cubic Y3ScO6 (Ia-3, #206), Sc 2p3/2 core-level photoemission by HSE06 → binding energy EB (E_VBM = 0) 398.06 eV
diindium pentatelluride(I), In 3d5/2 core-level photoemission by HSE06 → binding energy EB (E_VBM = 0) 441.63 eV
Ga4AsP3 (P-43m), As 3d5/2 core level by HSE06 → binding energy EB (E_VBM = 0) 39.85 eV
cubic hafnium oxide, Hf 4f core-level photoemission, reference: hafnium, in space group 194 by r2SCAN → binding energy EB (E_VBM = 0) 15.01 eV, core-level shift (CLS) 0.81 eV, initial-state contribution to the core-level shift -1.06 eV, final-state contribution to the CLS 1.87 eV
orthorhombic TaV2O6 (Amm2, #38), Ta 4f7/2 core-level photoemission by r²SCAN+U → binding energy EB (E_VBM = 0) 25.36 eV
monoclinic InAl3N4 (Cm, #8), N 1s core-level photoemission by HSE06 → binding energy EB (E_VBM = 0) 394.24 eV
orthorhombic AgCd2GaS4 (Pmn21, #31), Ag 3d core-level photoemission, reference: silver, in space group 225 by r2SCAN → binding energy EB (E_VBM = 0) 366.94 eV, core-level shift (CLS) -1.36 eV, initial-state contribution to the core-level shift -2.40 eV, final-state contribution to the CLS 1.04 eV
tetragonal platinum(II) sulfide (P42/m, #84), Pt 4f core-level photoemission, reference: platinum, in space group 225 by r2SCAN → binding energy EB (E_VBM = 0) 71.79 eV, core-level shift (CLS) 0.72 eV, initial-state contribution to the core-level shift -0.35 eV, final-state contribution to the CLS 1.07 eV
cation-ordered rock-salt lithium orthoniobate, Nb 3d5/2 core-level photoemission by HSE06 → binding energy EB (E_VBM = 0) 202.68 eV
orthorhombic MgZnO2 (Pmc21, #26), Zn 2p core-level photoemission, reference: zinc, in space group 194 by r2SCAN → binding energy EB (E_VBM = 0) 1019.53 eV, core-level shift (CLS) -2.27 eV, initial-state contribution to the core-level shift -4.52 eV, final-state contribution to the CLS 2.25 eV
tetragonal Zr3SiO8 (I-42m, #121), Zr 3d core-level photoemission, reference: zirconium, in space group 194 by r2SCAN → binding energy EB (E_VBM = 0) 179.79 eV, core-level shift (CLS) 0.99 eV, initial-state contribution to the core-level shift -1.12 eV, final-state contribution to the CLS 2.11 eV
Ruddlesden-Popper Ca3Ti2O7, Ti 2p core-level photoemission, reference: titanium, in space group 194 by r2SCAN → binding energy EB (E_VBM = 0) 455.05 eV, core-level shift (CLS) 1.25 eV, initial-state contribution to the core-level shift -0.60 eV, final-state contribution to the CLS 1.85 eV